{"formula": "Y2C2Te", "sg": "C2/c", "xc": "r2SCAN", "magnetic moment [μB/formula unit]": 0.00}
{"formula": "orthorhombic Ni4Ta2O9", "sg": "Pbcn", "xc": "r2SCAN", "net moment m per formula unit [Bohr magnetons]": 0.00}
{"formula": "LiLu2SbO6", "sg": "P21/c", "xc": "HSE06", "net moment per formula unit [μB]": 0.00}
{"formula": "hexagonal Li2Nb3O6H", "sg": "P-6m2", "xc": "r2SCAN", "magnetic moment [μB per formula unit]": 0.00}
{"formula": "monoclinic ScInCrF6", "sg": "C2", "xc": "PBEsol+U", "net moment per formula unit [μB]": 4.00}
{"formula": "tetragonal CsCuP2S6", "sg": "I4/mcm", "xc": "r2SCAN", "net moment per formula unit [μB]": 0.00}
{"formula": "rhombohedral SbSi3Te6", "sg": "R-3", "xc": "HSE06+D3", "magnetic moment [μB per formula unit]": 0.00}
{"formula": "orthorhombic Fe5Ge", "sg": "Cmmm", "xc": "HSE06", "magnetic moment [μB per formula unit]": 14.50}
{"formula": "tetragonal Mg2SiSe4", "sg": "I-42m", "xc": "HSEsol", "total spin moment [μB per formula unit]": 0.00}
{"formula": "orthorhombic TiNbB3", "sg": "Cmcm", "xc": "r2SCAN", "net magnetic moment [μB/formula unit]": 0.00}
{"formula": "Ti2Cr2CN3", "sg": "Cmm2", "xc": "HSE06", "total magnetic moment [μB per formula unit]": 0.00}
{"formula": "tetragonal YMnSi", "sg": "P4/nmm", "xc": "r2SCAN", "net moment [μB/formula unit]": 0.00}
{"formula": "Nd2GeS", "sg": "C2/c", "xc": "r2SCAN", "remark": "4f moments left out", "total magnetic moment [μB per formula unit]": 0.00}
{"formula": "Rb2WS4", "sg": "C2/m", "xc": "r²SCAN+rVV10", "total magnetic moment [μB/formula unit]": 0.00}
{"formula": "cubic Nd3BiO6", "sg": "Ia-3", "xc": "r2SCAN", "remark": "4f moments left out", "net magnetisation [μB per formula unit]": 0.00}
{"formula": "cubic LiClO4", "sg": "F-43m", "xc": "r2SCAN", "net magnetisation [μB per formula unit]": 0.00}
{"formula": "monoclinic CuIr2O5", "sg": "P2/m", "xc": "r2SCAN", "magnetic moment per formula unit [μB]": 0.00}
{"formula": "CoCu5Al", "sg": "I4mm", "xc": "GAM", "remark": "another spin order may be lower", "total spin moment [μB per formula unit]": 1.75}
{"formula": "tetragonal RhPt6Ge", "sg": "I4mm", "xc": "r2SCAN", "net magnetic moment [μB/formula unit]": 0.00}
{"formula": "monoclinic ZrSnS4", "sg": "C2/m", "xc": "r²SCAN+rVV10", "magnetic moment per formula unit [μB]": 0.00}
{"formula": "thortveitite-type Mn2P2O7", "xc": "HSEsol", "remark": "in its own antiferromagnetic order", "net moment [μB/formula unit]": 0.00}
{"formula": "hexagonal Ca3Gd2Bi3", "sg": "P63/mcm", "xc": "r2SCAN", "magnetic moment [μB/formula unit]": 16.93}
{"formula": "monoclinic HfTa2CrC4", "sg": "C2/m", "xc": "PBEsol", "remark": "another spin order may be lower", "net moment m per formula unit [Bohr magnetons]": 1.92}
{"formula": "Tc3C2", "sg": "Cmcm", "xc": "r2SCAN", "magnetic moment per formula unit [μB]": 0.00}
{"formula": "tetragonal YCu2O4", "sg": "I41/a", "xc": "optPBE-vdW", "remark": "other calculations of this phase find no net moment", "net magnetic moment [μB per formula unit]": 0.88}
{"formula": "cubic Sr4SeS3", "sg": "Pm-3m", "xc": "HSE06", "total spin moment [μB per formula unit]": 0.00}
{"formula": "tetragonal RhNbO4", "sg": "P-421m", "xc": "r2SCAN", "magnetic moment [μB/formula unit]": 0.00}
{"formula": "HfV3O9", "sg": "Cc", "xc": "r²SCAN+U", "remark": "the magnetic order is undecided", "total magnetic moment per formula unit [μB]": 1.00}
{"formula": "Tb2MnO4(PO4)", "sg": "I-4m2", "xc": "r²SCAN+rVV10", "remark": "4f moments left out; the magnetic order is undecided", "net magnetisation [μB per formula unit]": 2.00}
{"formula": "orthorhombic Pr2Rh5B4", "sg": "Fmmm", "xc": "r2SCAN", "remark": "4f moments left out", "magnetic moment [μB per formula unit]": 0.00}
{"formula": "cubic Bi2MgS4", "sg": "Fd-3m", "xc": "HSE06", "magnetic moment [μB per formula unit]": 0.00}
{"formula": "rhombohedral Bi2Sb2Po2Te", "sg": "R-3m", "xc": "r2SCAN", "net moment [μB/formula unit]": 0.00}